crystal, space group, case, method, remark, result
amorphous As6Se94, -, -, r2SCAN with HSE06's shift, a learned potential made the glass, n at 1550 nm 2.702
tantalum ruthenium arsenide TaRuAs, F-43m, N dopant on an As site, r2SCAN with HSE06 band edges, further charges may be stable, ZPL for capture of a valence-band hole (initial charge state -1) 0.74 eV; lattice relaxation energy for hole capture by the -1 charge state 0.24 eV; average phonon energy for hole capture in charge state -1 16 meV; Huang–Rhys factor (lower bound) for hole capture in the -1 charge state 14.8; classical hole capture barrier from the configuration coordinate diagram (initial charge -1) 0.27 eV; vertical emission energy for radiative hole capture by the -1 state 0.51 eV
calcium magnesium selenide Ca4MgSe5, R-3m, "(10-110)-oriented surface, terminated by Ca4MgSe5 over Ca4MgSe5", r2SCAN+rVV10, -, outward displacement of the outermost Ca atoms relative to the slab centre -0.04 Å; outward displacement of the outermost Mg atoms relative to the slab centre -0.28 Å
intermetallic Li17Ag3Sn6, P31m, 119Sn Mössbauer spectroscopy, r2SCAN, -, ⟨δ⟩ relative to CaSnO3 or SnO2 1.85 mm/s